Simulation summary

Task: estimate the r²SCAN result for AgCuZn2Au2Si2Te8 [P2, no. 3].
Answer: r2SCAN-BTE phonon thermal conductivity at 300 K, maximised over all directions 0.42 W m⁻¹ K⁻¹, average lattice thermal conductivity κL at 300 K without isotope scattering (Boltzmann transport equation, r2SCAN) 0.37 W m⁻¹ K⁻¹, relative weight of four-phonon processes in the scattering of heat-conducting phonons at 300 K (r2SCAN Boltzmann transport) 27.9 %, Λ at κ_cum/κL = 0.5 (r2SCAN phonon BTE, 300 K) 3.5 nm, lattice contribution to the thermal conductivity along a at 300 K (Boltzmann transport, r2SCAN functional) 0.42 W m⁻¹ K⁻¹ and phonon thermal conductivity along b at 300 K from r²SCAN Boltzmann transport calculations 0.31 W m⁻¹ K⁻¹

Q: What does rev-vdW-DF2 give for CoSbS3 [C2/m, no. 12]?
A: The formation energy per atom is -0.3 eV per atom.

Q: What does r²SCAN+SOC give for electrons in Heusler LiAg2In [Fm-3m] (remark: The undoped crystal's own electrons and holes change the coefficient by 10 μV/K or more up to 10²¹ per cm³ at 300 K, up to 10²¹ at 600 K and up to 10²¹ at 900 K, and the second set's often at heavier doping and lower temperature too. Those values, of which some even have their sign reversed, hang on the overlap, and on giving electrons and holes the same relaxation time. r2SCAN can close a real gap)?
A: The Seebeck coefficient α for a doping density of 1e+18/cm³ at 900 K is 1 μV/K, the Seebeck coefficient α for a doping density of 1e+19/cm³ at 900 K is 1 μV/K, the Seebeck coefficient α for a doping density of 1e+20/cm³ at 900 K is 1 μV/K and the Seebeck coefficient α for a doping density of 1e+21/cm³ at 900 K is 1 μV/K.

Q: What does r²SCAN give for ZrTiNi2 [Amm2, no. 38]?
A: The plasma energy ħω_p is 3.26 eV, the square root of the mean-square Fermi velocity is 3.37 ×10⁵ m/s, the λ × ρ0 is 16.6 ×10⁻¹⁶ Ω m², the ħω_p,min is 2.96 eV, the maximum plasma energy ħω_p is 3.78 eV and the best-axis ρλ is 12.6 ×10⁻¹⁶ Ω m².

Task: estimate the r²SCAN+rVV10 result for Y2SnSe4 [C2/m, no. 12].
Answer: single-crystal elastic constant C46 0.5 GPa

Q: What does BEEF-vdW give for Cu5PO4Te [P4/nmm, no. 129]?
A: The computed Eg^dir is 0.908 eV.

Q: What does r²SCAN+U give for Na3UI2Br6 [C2/m, no. 12]?
A: The mh at 10° to [100] is 7.8 mₑ and the b-axis hole mass mh,b is 20 mₑ.

Q: What does r²SCAN+U+rVV10 give for FeI2 [C2/m, no. 12]?
A: The average volume per atom is 32 Å³/atom.

Task: estimate the r²SCAN+U shifted to the HSE06 gap result for KAg2FeV2O8 [P-3, no. 147].
Answer: refractive index perpendicular to the c axis at 589 nm 2.25 and refractive index n in the crystallographic c direction at λ = 589 nm 2.30

Task: estimate the r²SCAN+U result for SrMn6O11 [Cmc2_1, no. 36] (temp. 600 K).
Answer: phonon frequency at which cumulative κ_lat reaches 50% of the total 72 1/cm and phonon frequency at which cumulative κ_lat reaches 90% of the total 285 1/cm

Task: estimate the rVV10 result for a freestanding sheet of TaSn3S8 [C2/m, no. 12] (2 ML).
Answer: cleavage energy Ecl 0.4 J/m²

Task: estimate the r²SCAN result for Ti2Ir3In2 [R-3m, no. 166].
Answer: density of electronic states at εF 0.36 per eV per atom

Q: What does r²SCAN+rVV10 give for Tl2NbSCl5 [I4mm, no. 107]?
A: The Vzz at the S nucleus is -7.82 ×10²¹ V/m², the EFG asymmetry (S) is 0.00, the absolute value of eQV_zz/h at the sulfur nucleus is 13.1 MHz and the highest NQR transition frequency for S is 6.56 MHz.

Task: estimate the r²SCAN+SOC result for holes in chalcopyrite AgInSe2 [I-42d] (remark: The undoped crystal's own electrons and holes change the coefficient by 10 μV/K or more up to 10¹⁸ per cm³ at 600 K and up to 10¹⁹ at 900 K, and the second set's often at heavier doping and lower temperature too. Those values, of which some even have their sign reversed, hang on the gap, and on giving electrons and holes the same relaxation time. r2SCAN usually makes a gap too narrow. HSE06 gives these bands a gap of 0.90 eV).
Answer: Seebeck coefficient α for a doping density of 1e+18/cm³ at 900 K -142 μV/K, Seebeck coefficient α for a doping density of 1e+19/cm³ at 900 K 264 μV/K, Seebeck coefficient α for a doping density of 1e+20/cm³ at 900 K 294 μV/K and Seebeck coefficient α for a doping density of 1e+21/cm³ at 900 K 144 μV/K

Q: What does r²SCAN+SOC give for hole-type charge carriers in Sm3GaC [Pm-3m, no. 221] (remark: The undoped crystal's own electrons and holes change the coefficient by 10 μV/K or more up to 10²⁰ per cm³ at 300 K, up to 10²¹ at 600 K and up to 10²¹ at 900 K, and the second set's often at heavier doping and lower temperature too. Those values hang on the overlap, and on giving electrons and holes the same relaxation time. r2SCAN can close a real gap)?
A: The Seebeck coefficient α for a doping density of 1e+18/cm³ at 300 K is 22 μV/K, the Seebeck coefficient α for a doping density of 1e+19/cm³ at 300 K is 23 μV/K, the Seebeck coefficient α for a doping density of 1e+20/cm³ at 300 K is 33 μV/K and the Seebeck coefficient α for a doping density of 1e+21/cm³ at 300 K is 54 μV/K.

Q: What does PET-MAD-S 1.6 (machine-learned potential) give for Y2Sn [P4/nmm, no. 129]?
A: The average volume per atom is 29 Å³/atom.